DFT results

C$_{6}$H$_{5}$Cl$_{2}$NaO$_{4}$S (P2$_{1}$/c, No. 14), missing Cl atom, 4e site (0.42, 0.69, 0.92) / r2SCAN+rVV10 with HSE06 band edges (remark: further charges may be stable) / number of unpaired electrons (q = 0) 1 / number of unpaired electrons (q = -1) 0.00
CuZn2AlSe4 (I-42m), Cu on Zn's site / r2SCAN with HSE06 band edges / number of unpaired electrons (q = 0) 1 / number of unpaired electrons (q = -1) 0.00
Sm(IO3)3 (P21/c), O vacancy, site 4e at 0.23 0.21 0.83 / r2SCAN with HSE06 band edges (remark: further charges may be stable) / number of unpaired electrons (q = +2) 0.00 / number of unpaired electrons (q = +1) 1 / number of unpaired electrons (q = 0) 0.00
In$_{4}$HgP$_{4}$S (R3m, No. 160), missing In atom, position 3a, x/a = 0, y/b = 0, z/c = 0.6 / r2SCAN+rVV10 with HSE06 band edges / number of unpaired electrons (q = +1) 0.00 / number of unpaired electrons (q = -1) 0.00 / number of unpaired electrons (q = -2) 1 / number of unpaired electrons (q = -3) 0.00
ScCoSm$_{2}$O$_{6}$ (P2$_{1}$/c, No. 14), Zr dopant on a Sc site / r2SCAN with HSE06 band edges (remark: further charges may be stable) / number of unpaired electrons (q = +1) 0.00 / number of unpaired electrons (q = 0) 1
TaYBa$_{2}$O$_{6}$ (Fm$\bar{3}$m, No. 225), Ta-on-Y antisite / r2SCAN with HSE06 band edges (remark: The perfect crystal gains by a distortion that a defect or a carrier set off in another calculation, so it is probably unstable at 0 K, and these numbers are for the undistorted form) / number of unpaired electrons (q = +2) 0.00 / number of unpaired electrons (q = +1) 1 / number of unpaired electrons (q = -1) 3
Ba$_{5}$Sb$_{4}$ (Cmce, No. 64), C dopant on a Sb site, on the 8f position with (x, y, z) = (0, 0.11, 0.61) / r2SCAN+rVV10 with HSE06 band edges / number of unpaired electrons (q = 0) 1
SnMg$_{2}$S$_{4}$ (Pnma, No. 62), Al dopant on a Sn site / r2SCAN with HSE06 band edges / number of unpaired electrons (q = +1) 0.00 / number of unpaired electrons (q = 0) 1 / number of unpaired electrons (q = -1) 0.00
Zr$_{6}$SrO$_{2}$F$_{22}$ (P6$_{3}$mc, No. 186), Zr-on-Sr antisite / r2SCAN with HSE06 band edges (remark: further charges may be stable; The perfect crystal gains by a distortion that a defect or a carrier set off in another calculation, so it is probably unstable at 0 K, and these numbers are for the undistorted form) / number of unpaired electrons (q = +2) 0.00 / number of unpaired electrons (q = +1) 1
2H-MoS$_{2}$ (P6$_{3}$/mmc, No. 194), Sb dopant on a Mo site / r2SCAN+rVV10 with HSE06 band edges (remark: further charges may be stable) / number of unpaired electrons (q = 0) 1 / number of unpaired electrons (q = -1) 0.00
ScYO$_{3}$ (Ibca, No. 73), Zr dopant on a Sc site, multiplicity 8, Wyckoff letter c, fractional position 0.46, 0, 0.25 / r2SCAN with HSE06 band edges / number of unpaired electrons (q = +1) 0.00 / number of unpaired electrons (q = 0) 1 / number of unpaired electrons (q = -1) 0.00 / number of unpaired electrons (q = -2) 1 / number of unpaired electrons (q = -3) 0.00
AlLa$_{3}$O$_{6}$ (Cmc2$_{1}$, No. 36), Al-on-La antisite, 8b site (0.19, 0.39, 0.04) / r2SCAN with HSE06 band edges / number of unpaired electrons (q = +2) 0.00 / number of unpaired electrons (q = 0) 0.00 / number of unpaired electrons (q = -1) 1 / number of unpaired electrons (q = -2) 0.00
Hf$_{2}$Na$_{5}$F$_{13}$ (C2/m, No. 12), Mg dopant on a Na site, atomic position 4i: 0.16, 0, 0.43 / r2SCAN with HSE06 band edges (remark: further charges may be stable) / number of unpaired electrons (q = +1) 0.00 / number of unpaired electrons (q = 0) 1
InGa3N4 (Cm), N on Ga's site, site 2a at 0.5 0 0.5 / r2SCAN with HSE06 band edges (remark: further charges may be stable) / number of unpaired electrons (q = +2) 0.00 / number of unpaired electrons (q = +1) 1 / number of unpaired electrons (q = 0) 0.00
hexagonal perovskite MgBa$_{3}$Sb$_{2}$O$_{9}$, missing O atom, Wyck. 6h, x/a = 0.52, y/b = 0.04, z/c = 0.25 / r2SCAN with HSE06 band edges / number of unpaired electrons (q = +2) 0.00 / number of unpaired electrons (q = +1) 1 / number of unpaired electrons (q = 0) 0.00 / number of unpaired electrons (q = -1) 1 / number of unpaired electrons (q = -2) 0.00
chalcopyrite BeSnAs2 (I-42d), Be vacancy / r2SCAN with HSE06 band edges / number of unpaired electrons (q = +2) 0.00 / number of unpaired electrons (q = +1) 1 / number of unpaired electrons (q = 0) 0.00 / number of unpaired electrons (q = -1) 1 / number of unpaired electrons (q = -2) 0.00
AlK$_{3}$As$_{2}$ (P$\bar{1}$, No. 2), missing As atom, atomic position 2i: 0.13, 0.91, 0.54 / r2SCAN+rVV10 with HSE06 band edges (remark: further charges may be stable) / number of unpaired electrons (q = +3) 0.00 / number of unpaired electrons (q = +2) 1 / number of unpaired electrons (q = +1) 0.00
W$_{2}$ZrO$_{8}$ (P2$_{1}$3, No. 198), Cl dopant on an O site, position 4a, x/a = 0.48, y/b = 0.48, z/c = 0.48 / r2SCAN with HSE06 band edges (remark: further charges may be stable) / number of unpaired electrons (q = +1) 0.00 / number of unpaired electrons (q = 0) 1
Ba2InO3F (P4/nmm), O vacancy, site 4f at 0.75 0.25 0.26 / r2SCAN with HSE06 band edges (remark: further charges may be stable) / number of unpaired electrons (q = +2) 0.00 / number of unpaired electrons (q = +1) 1 / number of unpaired electrons (q = 0) 0.00
BiY$_{3}$O$_{7}$ (P$\bar{1}$, No. 2), Mg dopant on an Y site, atomic position 2i: 0.46, 0.99, 0.25 / r2SCAN with HSE06 band edges / number of unpaired electrons (q = +1) 0.00 / number of unpaired electrons (q = 0) 1 / number of unpaired electrons (q = -1) 0.00
ScInO3 (R-3), N on O's site / r2SCAN with HSE06 band edges (remark: further charges may be stable) / number of unpaired electrons (q = +3) 0.00 / number of unpaired electrons (q = 0) 1 / number of unpaired electrons (q = -1) 0.00
Cu2CdGeTe2Se2 (Fmm2), Mn on Cu's site / r2SCAN+rVV10 with HSE06 band edges (remark: further charges may be stable) / number of unpaired electrons (q = +1) 5
WSnCu$_{6}$S$_{8}$ (F$\bar{4}$3m, No. 216), W-on-Sn antisite / r2SCAN with HSE06 band edges (remark: further charges may be stable) / number of unpaired electrons (q = +2) 0.00 / number of unpaired electrons (q = +1) 1 / number of unpaired electrons (q = 0) 2
MgAg$_{2}$GeO$_{4}$ (I$\bar{4}$, No. 82), Li dopant on a Mg site / r2SCAN with HSE06 band edges (remark: further charges may be stable) / number of unpaired electrons (q = 0) 1 / number of unpaired electrons (q = -1) 0.00